DFT results

BaZn3P3 (Pm-3n, no. 223) / DFT (r2SCAN) / energy above hull (E_hull): 58 meV/atom / crystal binding energy relative to isolated atoms: 3.00 eV atom⁻¹ / total DOS at the Fermi energy: 0.15 per eV per atom / bare electronic specific heat coefficient γ: 2.45 mJ/(mol K²) / density ρ: 4.72 g/cm³
Rb2UZr2Se6 (C2/m, no. 12) / r2SCAN+rVV10 / energy above hull (E_hull): 18 meV/atom / crystal binding energy relative to isolated atoms: 4.86 eV atom⁻¹ / total DOS at the Fermi energy: 0.36 per eV per atom / bare electronic specific heat coefficient γ: 9.5 mJ/(mol K²) / density ρ: 5.33 g/cm³ / SOC-corrected formation energy: -1.598 eV atom⁻¹
SrPt3Al5 (Cmcm, no. 63) / DFT (r2SCAN) / energy above hull (E_hull): 36 meV/atom / crystal binding energy relative to isolated atoms: 5.07 eV atom⁻¹ / total DOS at the Fermi energy: 0.36 per eV per atom / bare electronic specific heat coefficient γ: 7.74 mJ/(mol K²) / density ρ: 7.96 g/cm³ / SOC-corrected formation energy: -0.968 eV atom⁻¹
Zr5C4N (R-3m, no. 166) / DFT (r2SCAN) / energy above hull (E_hull): 10 meV/atom / crystal binding energy relative to isolated atoms: 7.59 eV atom⁻¹ / total DOS at the Fermi energy: 0.16 per eV per atom / bare electronic specific heat coefficient γ: 3.8 mJ/(mol K²) / density ρ: 6.67 g/cm³
Sc2Pd3Si2 (Pbam, no. 55) / DFT (r2SCAN) / energy above hull (E_hull): 0.0 meV/atom / crystal binding energy relative to isolated atoms: 5.22 eV atom⁻¹ / total DOS at the Fermi energy: 0.30 per eV per atom / bare electronic specific heat coefficient γ: 4.97 mJ/(mol K²) / density ρ: 6.85 g/cm³
Hf3Tc2In (P4/mmm, no. 123) / DFT (r2SCAN) / energy above hull (E_hull): 0.0 meV/atom / crystal binding energy relative to isolated atoms: 6.17 eV atom⁻¹ / total DOS at the Fermi energy: 0.45 per eV per atom / bare electronic specific heat coefficient γ: 6.42 mJ/(mol K²) / density ρ: 12.49 g/cm³ / SOC-corrected formation energy: -0.512 eV atom⁻¹
ZrCuAgZn (F-43m, no. 216) / DFT (r2SCAN) / energy above hull (E_hull): 95 meV/atom / crystal binding energy relative to isolated atoms: 3.60 eV atom⁻¹ / total DOS at the Fermi energy: 0.33 per eV per atom / bare electronic specific heat coefficient γ: 3.12 mJ/(mol K²) / density ρ: 8.41 g/cm³
Sr3Ag9Zn2 (Immm) / DFT (r2SCAN) / energy above hull (E_hull): 40 meV/atom / crystal binding energy relative to isolated atoms: 2.63 eV atom⁻¹ / total DOS at the Fermi energy: 0.35 per eV per atom / bare electronic specific heat coefficient γ: 11.5 mJ/(mol K²) / density ρ: 7.25 g/cm³
SrZn2Si2 (P21/m, no. 11) / DFT (r2SCAN) / energy above hull (E_hull): 41 meV/atom / crystal binding energy relative to isolated atoms: 3.13 eV atom⁻¹ / total DOS at the Fermi energy: 0.14 per eV per atom / bare electronic specific heat coefficient γ: 1.65 mJ/(mol K²) / density ρ: 4.78 g/cm³
LaCu2AlSi (P4/nmm, no. 129) / DFT (r2SCAN) / energy above hull (E_hull): 4 meV/atom / crystal binding energy relative to isolated atoms: 4.55 eV atom⁻¹ / total DOS at the Fermi energy: 0.41 per eV per atom / bare electronic specific heat coefficient γ: 4.85 mJ/(mol K²) / density ρ: 6.00 g/cm³
BaNiSnGe2 (I4mm, no. 107) / DFT (r2SCAN) / energy above hull (E_hull): 76 meV/atom / crystal binding energy relative to isolated atoms: 3.97 eV atom⁻¹ / total DOS at the Fermi energy: 0.39 per eV per atom / bare electronic specific heat coefficient γ: 4.60 mJ/(mol K²) / density ρ: 6.91 g/cm³ / SOC-corrected formation energy: -0.428 eV atom⁻¹
La4Ni5Cu2 (P2/m, no. 10) / DFT (r2SCAN) / energy above hull (E_hull): 39 meV/atom / crystal binding energy relative to isolated atoms: 4.47 eV atom⁻¹ / total DOS at the Fermi energy: 0.47 per eV per atom / bare electronic specific heat coefficient γ: 12.3 mJ/(mol K²) / density ρ: 7.47 g/cm³
Pt3Ag3Au (P63/m) / DFT (r2SCAN) / energy above hull (E_hull): 68 meV/atom / crystal binding energy relative to isolated atoms: 4.16 eV atom⁻¹ / total DOS at the Fermi energy: 0.42 per eV per atom / bare electronic specific heat coefficient γ: 6.93 mJ/(mol K²) / density ρ: 16.05 g/cm³ / SOC-corrected formation energy: 0.005 eV atom⁻¹
Ru2GaB2 (I4/mmm) / DFT (r2SCAN) / energy above hull (E_hull): 70 meV/atom / crystal binding energy relative to isolated atoms: 5.87 eV atom⁻¹ / total DOS at the Fermi energy: 0.38 per eV per atom / bare electronic specific heat coefficient γ: 4.50 mJ/(mol K²) / density ρ: 9.04 g/cm³
MnNb2Te4 (C2/m, no. 12) / DFT (r2SCAN) / energy above hull (E_hull): 21 meV/atom / crystal binding energy relative to isolated atoms: 4.15 eV atom⁻¹ / total DOS at the Fermi energy: 0.34 per eV per atom / bare electronic specific heat coefficient γ: 5.67 mJ/(mol K²) / density ρ: 7.13 g/cm³ / SOC-corrected formation energy: -0.543 eV atom⁻¹
UNi2SiC (Cmcm, no. 63) / DFT (r2SCAN) / energy above hull (E_hull): 3 meV/atom / crystal binding energy relative to isolated atoms: 5.89 eV atom⁻¹ / total DOS at the Fermi energy: 0.73 per eV per atom / bare electronic specific heat coefficient γ: 8.55 mJ/(mol K²) / density ρ: 10.03 g/cm³ / SOC-corrected formation energy: -0.497 eV atom⁻¹
La4Pd5Pt2 (P2/m, no. 10) / DFT (r2SCAN) / energy above hull (E_hull): 30 meV/atom / crystal binding energy relative to isolated atoms: 5.29 eV atom⁻¹ / total DOS at the Fermi energy: 0.52 per eV per atom / bare electronic specific heat coefficient γ: 13.4 mJ/(mol K²) / density ρ: 9.90 g/cm³ / SOC-corrected formation energy: -0.950 eV atom⁻¹
LaSnSb2 (P4/mmm, no. 123) / r2SCAN+rVV10 / energy above hull (E_hull): 107 meV/atom / crystal binding energy relative to isolated atoms: 4.00 eV atom⁻¹ / total DOS at the Fermi energy: 0.57 per eV per atom / bare electronic specific heat coefficient γ: 5.36 mJ/(mol K²) / density ρ: 7.47 g/cm³ / SOC-corrected formation energy: -0.677 eV atom⁻¹
Sr8In2Ga (C2/m, no. 12) / DFT (r2SCAN) / energy above hull (E_hull): 4 meV/atom / crystal binding energy relative to isolated atoms: 2.34 eV atom⁻¹ / total DOS at the Fermi energy: 0.28 per eV per atom / bare electronic specific heat coefficient γ: 7.4 mJ/(mol K²) / density ρ: 3.75 g/cm³
Heusler Co2HfSn (Fm-3m) / DFT (r2SCAN) / energy above hull (E_hull): 0.0 meV/atom / crystal binding energy relative to isolated atoms: 5.16 eV atom⁻¹ / total DOS at the Fermi energy: 0.18 per eV per atom / bare electronic specific heat coefficient γ: 1.72 mJ/(mol K²) / density ρ: 11.45 g/cm³ / SOC-corrected formation energy: -0.390 eV atom⁻¹; vs experiment: density = 11.56 g/cm³ (AlCu2Mn type, X-ray density)
V3W4Cr (P4/mmm, no. 123) / DFT (r2SCAN) / energy above hull (E_hull): 42 meV/atom / crystal binding energy relative to isolated atoms: 6.21 eV atom⁻¹ / total DOS at the Fermi energy: 0.51 per eV per atom / bare electronic specific heat coefficient γ: 9.68 mJ/(mol K²) / density ρ: 13.73 g/cm³ / SOC-corrected formation energy: -0.032 eV atom⁻¹
Ca5Ga6 (Cmmm, no. 65) / DFT (r2SCAN) / energy above hull (E_hull): 8 meV/atom / crystal binding energy relative to isolated atoms: 3.04 eV atom⁻¹ / total DOS at the Fermi energy: 0.57 per eV per atom / bare electronic specific heat coefficient γ: 14.7 mJ/(mol K²) / density ρ: 3.69 g/cm³
BiMnRhO6 (P42nm, no. 102) / r2SCAN+U / energy above hull (E_hull): 114 meV/atom / total DOS at the Fermi energy: 0.47 per eV per atom / bare electronic specific heat coefficient γ: 9.99 mJ/(mol K²) / density ρ: 7.52 g/cm³ / SOC-corrected formation energy: -1.217 eV atom⁻¹
ScZrFeCo (F-43m, no. 216) / DFT (r2SCAN) / energy above hull (E_hull): 99 meV/atom / crystal binding energy relative to isolated atoms: 4.93 eV atom⁻¹ / total DOS at the Fermi energy: 0.33 per eV per atom / bare electronic specific heat coefficient γ: 3.12 mJ/(mol K²) / density ρ: 6.58 g/cm³
Zr2Pt9Ga (P4/mmm, no. 123) / DFT (r2SCAN) / energy above hull (E_hull): 0.0 meV/atom / crystal binding energy relative to isolated atoms: 6.36 eV atom⁻¹ / total DOS at the Fermi energy: 0.33 per eV per atom / bare electronic specific heat coefficient γ: 9.2 mJ/(mol K²) / density ρ: 17.55 g/cm³ / SOC-corrected formation energy: -0.880 eV atom⁻¹
Sc5Ir6In (Immm, no. 71) / DFT (r2SCAN) / energy above hull (E_hull): 0.0 meV/atom / crystal binding energy relative to isolated atoms: 6.43 eV atom⁻¹ / total DOS at the Fermi energy: 0.11 per eV per atom / bare electronic specific heat coefficient γ: 3.0 mJ/(mol K²) / density ρ: 12.49 g/cm³ / SOC-corrected formation energy: -0.973 eV atom⁻¹
Ag6Zn4Al (Cmcm, no. 63) / DFT (r2SCAN) / energy above hull (E_hull): 66 meV/atom / crystal binding energy relative to isolated atoms: 2.42 eV atom⁻¹ / total DOS at the Fermi energy: 0.22 per eV per atom / bare electronic specific heat coefficient γ: 5.6 mJ/(mol K²) / density ρ: 8.78 g/cm³
Y3RuAg (C2/m, no. 12) / DFT (r2SCAN) / energy above hull (E_hull): 28 meV/atom / crystal binding energy relative to isolated atoms: 4.62 eV atom⁻¹ / total DOS at the Fermi energy: 0.60 per eV per atom / bare electronic specific heat coefficient γ: 7.05 mJ/(mol K²) / density ρ: 6.43 g/cm³
Sn4AsTeSe2 (P2/m, no. 10) / r2SCAN+rVV10 / energy above hull (E_hull): 68 meV/atom / crystal binding energy relative to isolated atoms: 3.37 eV atom⁻¹ / total DOS at the Fermi energy: 0.33 per eV per atom / bare electronic specific heat coefficient γ: 6.24 mJ/(mol K²) / density ρ: 6.44 g/cm³ / SOC-corrected formation energy: -0.256 eV atom⁻¹
Ba2Mg6Zn3 (P-62m) / DFT (r2SCAN) / energy above hull (E_hull): 84 meV/atom / crystal binding energy relative to isolated atoms: 1.76 eV atom⁻¹ / total DOS at the Fermi energy: 0.94 per eV per atom / bare electronic specific heat coefficient γ: 24.4 mJ/(mol K²) / density ρ: 3.37 g/cm³
MoRhPd4 (P2/m, no. 10) / DFT (r2SCAN) / energy above hull (E_hull): 85 meV/atom / crystal binding energy relative to isolated atoms: 4.63 eV atom⁻¹ / total DOS at the Fermi energy: 0.89 per eV per atom / bare electronic specific heat coefficient γ: 12.60 mJ/(mol K²) / density ρ: 11.74 g/cm³
WFe2Pt3 (P4/mmm, no. 123) / DFT (r2SCAN) / energy above hull (E_hull): 17 meV/atom / crystal binding energy relative to isolated atoms: 6.02 eV atom⁻¹ / total DOS at the Fermi energy: 0.47 per eV per atom / bare electronic specific heat coefficient γ: 6.60 mJ/(mol K²) / density ρ: 16.98 g/cm³ / SOC-corrected formation energy: -0.282 eV atom⁻¹